{"formula": "Cu2MnAlTe4", "sg": "I-42m", "xc": "r2SCAN+rVV10", "remark": "metallic, and in good metals electrons carry most of the heat", "bulk over shear modulus": 3.84, "longitudinal sound speed [km/s]": 3.66, "transverse sound speed [km/s]": 1.61, "mean sound speed [km/s]": 1.81, "Debye temperature [K]": 180, "minimum lattice thermal conductivity [W/(m K)]": 0.42}